Calculated properties

formula & symmetry & theory & remark & result & experiment \\
\hline
wurtzite cadmium sulfide & P6₃mc & r²SCAN & - & bandgap temperature coefficient dE_g/dT at 300 K -0.52 meV/K; band gap ZPR -98 meV; vibrational correction to the energy gap at 300 K including zero-point motion -211 meV; band gap shift ΔEg at 300 K relative to 0 K -113 meV; orientationally averaged clamped-ion permittivity 5.40 & electronic permittivity = 5.2 \\
chalcopyrite zinc silicon arsenide & - & r²SCAN & - & thermal-expansion term (dE_g/dT)_TE at 300 K -0.02 meV/K; thermal-expansion term of the zero-point band-gap renormalisation 5 meV; band gap shift at 300 K due to zero-point and thermal lattice expansion -2 meV & - \\
CuPt-ordered In₀.₅Ga₀.₅P & - & r²SCAN & - & thermal-expansion term (dE_g/dT)_TE at 300 K -0.07 meV/K; thermal-expansion term of the zero-point band-gap renormalisation -23 meV; band gap shift at 300 K due to zero-point and thermal lattice expansion -31 meV & - \\
Cd4Al6O12Te & I-43m & r²SCAN & - & electron-phonon contribution to the band gap temperature coefficient at 300 K (fixed lattice) -1.00 meV/K; zero-point vibrational correction to the bandgap without lattice expansion -460 meV; vibrational correction to the static bandgap at 300 K without lattice expansion -655 meV & - \\
Ag1 Cd2 In1 S4 & I-42m & r²SCAN & - & thermal-expansion term (dE_g/dT)_TE at 300 K -0.03 meV/K; thermal-expansion term of the zero-point band-gap renormalisation -9 meV; band gap shift at 300 K due to zero-point and thermal lattice expansion -12 meV & - \\
Cu2 S2 Si1 Te2 Zn1 & C2 & r²SCAN & - & electron-phonon contribution to the band gap temperature coefficient at 300 K (fixed lattice) -0.25 meV/K; zero-point vibrational correction to the bandgap without lattice expansion -54 meV; vibrational correction to the static bandgap at 300 K without lattice expansion -103 meV & - \\
In3GaN4 & Cm & r²SCAN & - & bandgap temperature coefficient dE_g/dT at 300 K -0.23 meV/K; band gap ZPR -110 meV; vibrational correction to the energy gap at 300 K including zero-point motion -150 meV; band gap shift ΔEg at 300 K relative to 0 K -40 meV; orientationally averaged clamped-ion permittivity 8.20 & - \\
ordered SiSe₀.₅S₁.₅ & Cm & r²SCAN & - & electron-phonon contribution to the band gap temperature coefficient at 300 K (fixed lattice) -0.48 meV/K; zero-point vibrational correction to the bandgap without lattice expansion -160 meV; vibrational correction to the static bandgap at 300 K without lattice expansion -251 meV & - \\
chalcopyrite In₀.₅Ga₀.₅As & - & r²SCAN & - & electron-phonon contribution to the band gap temperature coefficient at 300 K (fixed lattice) -0.19 meV/K; zero-point vibrational correction to the bandgap without lattice expansion -26 meV; vibrational correction to the static bandgap at 300 K without lattice expansion -68 meV & - \\
rhombohedral boron carbide & - & r²SCAN & - & bandgap temperature coefficient dE_g/dT at 300 K -0.17 meV/K; band gap ZPR -245 meV; vibrational correction to the energy gap at 300 K including zero-point motion -263 meV; band gap shift ΔEg at 300 K relative to 0 K -18 meV; orientationally averaged clamped-ion permittivity 7.80 & - \\
Ga4 O8 Si1 & C2/m & r²SCAN & - & thermal-expansion term (dE_g/dT)_TE at 300 K -0.17 meV/K; thermal-expansion term of the zero-point band-gap renormalisation -72 meV; band gap shift at 300 K due to zero-point and thermal lattice expansion -96 meV & - \\
Ag1 Au1 P3 & C2/m & r²SCAN & By 300 K the gap moves by over half of itself, which is too much for a theory of second order & thermal-expansion term (dE_g/dT)_TE at 300 K 0.15 meV/K; thermal-expansion term of the zero-point band-gap renormalisation 26 meV; band gap shift at 300 K due to zero-point and thermal lattice expansion 57 meV & - \\
Ca2 N2 Zn1 & I4/mmm & r²SCAN & - & electron-phonon contribution to the band gap temperature coefficient at 300 K (fixed lattice) -0.26 meV/K; zero-point vibrational correction to the bandgap without lattice expansion -209 meV; vibrational correction to the static bandgap at 300 K without lattice expansion -247 meV & - \\
In4As3P & P-43m & r²SCAN & - & thermal-expansion term (dE_g/dT)_TE at 300 K -0.09 meV/K; thermal-expansion term of the zero-point band-gap renormalisation -20 meV; band gap shift at 300 K due to zero-point and thermal lattice expansion -33 meV & - \\